DFT results

triclinic Mg2B2O5(01-1), top layer O, then Mg by r2SCAN meta-GGA -> perpendicular relaxation of the outermost oxygen atoms away from the slab's central plane -0.06 Å
Cu2BeSiSe4(101) in I-42m, #121, top layer a half layer of Be, then Se by r2SCAN meta-GGA -> perpendicular relaxation of the outermost beryllium atoms away from the slab's central plane -2.13 Å
AlVO4(110) in C2221, #20, top layer O, then AlVO2 by r2SCAN meta-GGA -> perpendicular relaxation of the outermost oxygen atoms away from the slab's central plane -0.08 Å
ZrGa(103) in I41/amd, #141, top layer Zr, then Zr and 2 Ga by r2SCAN meta-GGA -> perpendicular relaxation of the outermost zirconium atoms away from the slab's central plane -0.25 Å
Nb2C(100) in Pnma, #62, top layer Nb, then C by r2SCAN meta-GGA -> perpendicular relaxation of the outermost niobium atoms away from the slab's central plane -0.20 Å
VSbO5 in C2/c, (110) surface, ending in O (out of VO) over V (out of VO) and O by r2SCAN meta-GGA -> perpendicular relaxation of the outermost oxygen atoms away from the slab's central plane 0.04 Å
Rb3Sc2Cl9(10-11) in R-3c, #167, top layer Cl (out of RbCl3), then RbCl2 (out of RbCl3), Sc, Cl, RbCl, Cl, Sc, RbCl3, RbCl3 and Sc by r2SCAN+rVV10 -> perpendicular relaxation of the outermost chlorine atoms away from the slab's central plane -0.02 Å
LaRh5Si2(011) in Immm, #71, top layer a half layer of La, then Rh by r2SCAN meta-GGA -> perpendicular relaxation of the outermost lanthanum atoms away from the slab's central plane -0.48 Å
LaTiAsO2(112) in Cmcm, #63, top layer O, then La by r2SCAN meta-GGA -> perpendicular relaxation of the outermost oxygen atoms away from the slab's central plane 0.11 Å
ZrPtGe(100) in Pnma, #62, top layer Zr, then Pt by r2SCAN meta-GGA -> perpendicular relaxation of the outermost zirconium atoms away from the slab's central plane -0.30 Å
Mg6Sn2Ge(110) in Immm, #71, top layer 3 Mg, then Sn2Ge by r2SCAN meta-GGA -> perpendicular relaxation of the outermost magnesium atoms away from the slab's central plane -0.24 Å
LaIr2B2(111) in Fddd, #70, top layer La, then B by r2SCAN meta-GGA -> perpendicular relaxation of the outermost lanthanum atoms away from the slab's central plane -0.04 Å
KO3 in I4/mcm, (101) surface, ending in O over O and K2O2 by r2SCAN meta-GGA -> perpendicular relaxation of the outermost oxygen atoms away from the slab's central plane -0.13 Å
La2NiAgZn(100) in P21/m, #11, top layer Zn, then Ag by r2SCAN meta-GGA -> perpendicular relaxation of the outermost zinc atoms away from the slab's central plane -0.31 Å
Ca5Au2(110) in C2/c, #15, top layer Ca, then Au by r2SCAN meta-GGA -> perpendicular relaxation of the outermost calcium atoms away from the slab's central plane -0.07 Å
BaSr5Te6(111) in C2/m, #12, top layer Sr2Te2, then BaSrTe2 by r2SCAN+rVV10 -> perpendicular relaxation of the outermost tellurium atoms away from the slab's central plane 0.08 Å, perpendicular relaxation of the outermost strontium atoms away from the slab's central plane -0.20 Å
Rb2RuO4(101) in Pnma, #62, top layer 2 O, then Rb by r2SCAN meta-GGA -> perpendicular relaxation of the outermost oxygen atoms away from the slab's central plane -0.09 Å
Y4Ni6Al23(010) in C2/m, #12, top layer Y4Ni6Al23, then Y4Ni6Al23 by r2SCAN meta-GGA -> perpendicular relaxation of the outermost yttrium atoms away from the slab's central plane 0.00 Å, perpendicular relaxation of the outermost nickel atoms away from the slab's central plane -0.11 Å
V3Co20B6(100) in Fm-3m, #225, top layer a half layer of V, then B by r2SCAN meta-GGA -> perpendicular relaxation of the outermost vanadium atoms away from the slab's central plane -0.38 Å
B33 HfPt in Cmcm, (010) surface, ending in Pt over Hf by r2SCAN meta-GGA -> perpendicular relaxation of the outermost platinum atoms away from the slab's central plane -0.14 Å
PuOsB4(221) in Cmmm, #65, top layer 2 B, then B by r2SCAN meta-GGA -> perpendicular relaxation of the outermost boron atoms away from the slab's central plane -0.17 Å
SrGa2O4(100) in P21/c, #14, top layer a half layer of O, then a half layer of Sr, a half layer of O and O by r2SCAN meta-GGA -> perpendicular relaxation of the outermost oxygen atoms away from the slab's central plane -0.06 Å
FeAl3 in P42/mnm, (001) surface, ending in Al over FeAl by r2SCAN meta-GGA -> perpendicular relaxation of the outermost aluminum atoms away from the slab's central plane -0.20 Å
SrAg2S2(10-12) in P-3m1, #164, top layer S, then Ag by r2SCAN meta-GGA -> perpendicular relaxation of the outermost sulfur atoms away from the slab's central plane 0.02 Å